Simulation summary

Ag2CdSiTe4 in I-4 | the study of doping limits (r²SCAN, against HSE06's band edges) | Fermi-level limit for hole doping, measured upward from the top of the valence band: 0.16 eV | n-type doping limit (E_CBM − E_F): 0.73 eV | min(n-type doping limit below CBM, p-type doping limit above VBM): 0.16 eV
K2YScSe4 in P2/m, monoclinic | the study of doping limits (r²SCAN, against HSE06's band edges) | Fermi-level limit for hole doping, measured upward from the top of the valence band: -0.15 eV | n-type doping limit (E_CBM − E_F): -0.61 eV | larger of the n-type and p-type doping limits: -0.15 eV
KErS2 in R-3m, rhombohedral | the study of doping limits (r²SCAN, against HSE06's band edges) | Fermi-level limit for hole doping, measured upward from the top of the valence band: 0.03 eV | n-type doping limit (E_CBM − E_F): -0.81 eV
BaCaSi in P4/nmm, tetragonal | the study of doping limits (r²SCAN+rVV10, against HSE06's band edges) | Fermi-level limit for hole doping, measured upward from the top of the valence band: -0.21 eV | n-type doping limit (E_CBM − E_F): -1.17 eV
SiS2 in P42/nmc, tetragonal | the study of doping limits (r²SCAN+rVV10, against HSE06's band edges) | Fermi-level limit for hole doping, measured upward from the top of the valence band: -1.10 eV | n-type doping limit (E_CBM − E_F): -0.75 eV | larger of the n-type and p-type doping limits: -0.75 eV
CdSnN2 in Pna21 | the study of doping limits (r²SCAN+rVV10, against HSE06's band edges) | Fermi-level limit for hole doping, measured upward from the top of the valence band: 1.47 eV | n-type doping limit (E_CBM − E_F): -2.19 eV